We ran HSE06 + spin-orbit coupling on CaSc2Te4 (calcium scandium telluride) (space group P2/m, #10) and found that its undoped conductivity over relaxation time (300 K) is 3.4e-05 ×10¹⁸ per Ω m s, its undoped conductivity over relaxation time (600 K) is 0.019 ×10¹⁸ per Ω m s and its undoped conductivity over relaxation time (900 K) is 0.21 ×10¹⁸ per Ω m s.
When Ge_Mg^× in Mg3CuAl3Ge2 (magnesium copper aluminum germanide) (space group P31m, #157) (27-site supercell) is calculated with hybrid DFT (HSE06), the density of states within about 0.4 eV of the Fermi level is 0.215 states/eV per atom.
When Zn2NF (space group Pna2_1, #33) is calculated with DFT (r2SCAN), the volume is 16.2 Å³ per atom.
When GaSc4InN6 (space group P3m1) is calculated with PET-OMAD-S (machine-learned potential) (remark: without LO-TO splitting), the highest zone-center phonon is 644 cm⁻¹.
We ran DFT (r2SCAN) on V5RhSi2 (space group P-4m2) and found that its superconducting gap is 0.62 meV, its gap spread is 48 %, its London penetration depth is 64 nm, its coherence length is 71 nm, its Sommerfeld coefficient with phonon enhancement is 20 mJ/(K² mol of formula units) and its states of both spins at Fermi level is 0.69 per eV per atom.
When TiW2Mn intermetallic (space group P4/nmm, #129) ((001) biaxial strain, ε = -1.2%) is calculated with MGGAC, the density of states within about 0.2 eV of the Fermi level is 0.520 states/eV per atom.
We ran DFT (r2SCAN) on Cr4Al11 intermetallic (space group P-1, #2) and found that its elastic constant (C24) is -3.3 GPa, its elastic constant (C25) is 9.0 GPa, its elastic constant (C26) is -7.5 GPa, its elastic constant (C34) is 1.8 GPa, its elastic constant (C35) is -2.1 GPa and its elastic constant (C36) is 15.6 GPa.
When Mg2NiIrO6 (magnesium nickel iridium oxide) (space group P2_1/c, #14) is calculated with r²SCAN+U, the sizes of spin moments (with spin-orbit coupling, Ni) is 1.55 μB, the sizes of spin moments (with spin-orbit coupling, Ir) is 0.98 μB, the sizes of spin moments (with spin-orbit coupling, O) is 0.15 μB and the net spin moment (with spin-orbit coupling) is 0.81 μB per formula unit.
We ran HSE06 + spin-orbit coupling on the interface of Ga0.5Al0.5N with In0.1875Al0.75Ga0.0625N grown on GaN(0001) and found that its electron barrier from the first layer into the second is -0.230 eV, its calculated first layer's gap is 4.121 eV and its calculated second layer's gap is 3.937 eV.
We ran r²SCAN+D3(BJ)-ATM on the (001) face of ZnAs2 (zinc arsenide) (space group P4_32_12, #96) (d_slab = 9.7 Å) and found that its surface energy is 0.56 J/m².
When CuMoO4-III is calculated with DFT (r2SCAN), the elongation of the equilibrium shape is 1.47, the flatness of the equilibrium shape is 1.53, the share of the equilibrium shape on its main form of face is 32 %, the mean surface energy of the equilibrium shape is 0.48 J/m², the formation energy of a 5 nm particle is -1.602 eV per atom and the sphericity of the equilibrium shape is 0.81.
When largely disordered Zn3Al on amorphous HfO2 with 4.5 O/nm² between them is calculated with DFT (r2SCAN) (remark: a learned potential made the glass; this method failed its lab check), the effective work function is 4.056 eV.
We ran DFT (r2SCAN) on Y2Ru3Pd intermetallic (space group R-3m, #166) and found that its mean Bader charge (Y) is 1.63 e, its mean Bader charge (Ru) is -0.77 e and its mean Bader charge (Pd) is -0.96 e.
When C26H28N6O4S2 (space group P-1) is calculated with r²SCAN+rVV10 shifted to the HSE06 gap, the refractive index at 589 nm (at 36° from b) is 1.63, the refractive index at 589 nm (at 36° from c) is 1.94 and the refractive index at 589 nm (at 55° from c) is 2.01.
When CaIr2In5 (space group Immm) is calculated with DFT (r2SCAN), the nearest neighbours (Ir–In) is 2.62 Å and the nearest neighbours (Ca–Ir) is 3.51 Å.
When Na3CuTi3S8 (space group R-3m) is calculated with DFT (r2SCAN), the field gradient Vzz (Na) is -0.45 ×10²¹ V/m², the field gradient's asymmetry (Na) is 0.58, the quadrupole coupling size (Na) is 1.13 MHz, the highest NQR line (Na) is 0.596 MHz, the field gradient Vzz (Cu) is 2.10 ×10²¹ V/m² and the field gradient's asymmetry (Cu) is 0.00.